Calculated properties

At the DFT-PBEsol level, PuNaKCl<sub>6</sub> [Cm, no. 8] ((001)-plane biaxial strain: +1%) shows a longest center-to-vertex distance in the K coordination polyhedron of 3.176 Å and a relative change in the (001) interplanar spacing of -0.806 %.